When CoFeGaRh (space group Pmmm, No. 47) is calculated with TM, the net magnetic moment μ is 1.15 μB/atom.

We ran r²SCAN+U on V5W(PO4)6 (space group P1) and found that its valence-band separation E_v1 − E_v2 within the VBM spin channel is 0.01 eV and its depth of the opposite-spin valence-band top below the VBM is 0.43 eV.

We ran r2SCAN meta-GGA on the (102) surface of Co2Si3 (space group P-4c2, No. 116) (top layer Si, then Si and Co2Si) and found that its work function φ is 4.84 eV.

When tetragonal AlGaAs2 (001) [zincblende (100)] covered by tetragonal BaCu2O2 (001) is calculated with r²SCAN+rVV10, the work of separation (WoS) is 1.79 J/m2, the d_min (film–substrate) is 1.79 Å and the interfacial dipole energy is -1.76 eV.